PdH<sub>2</sub>S<sub>4</sub>O<sub>14</sub>(101) (space group P2<sub>1</sub>/c), terminated by O (out of SO<sub>3</sub>), with H, SO (out of SO<sub>3</sub>), half a layer of O, half a layer of O, O, half a layer of O, 2 O (out of SO<sub>3</sub>), S, H, Pd, S, SO<sub>2</sub> (out of SO<sub>3</sub>) and 2 O beneath by r2SCAN+rVV10 => surface energy 0.3 J/m2
HgGeSe(101) (space group P2<sub>1</sub>/m), Hg-terminated, with Ge and Se beneath by r2SCAN+rVV10 => surface energy 0.4 J/m2